Calculations on Y2CuAs (Amm2) with r2SCAN meta-GGA yield an energy above hull of 94 meV/atom, a cohesive energy of 4.69 eV/atom, a states at Fermi level of 0.49 per eV per atom, an unenhanced Sommerfeld coefficient of 4.60 mJ/(mol K²) and a density of 5.96 g/cm³.

With PBEsol+DMFT, we obtain for FeCu2Al2In2 (F222) an electronic heat capacity coefficient γ of 31.101 mJ/(mol K²).

Calculations on V2CSn MAX phase with PBEsol+DMFT yield an electronic heat capacity coefficient γ of 8.596 mJ/(mol K²).

With r2SCAN meta-GGA, we obtain for a-Ta80P20 (at.%) (remark: a learned potential made the glass) a vibrational entropy at 300 K of 4.32 k_B per atom and a zero-point energy of 30.8 meV/atom.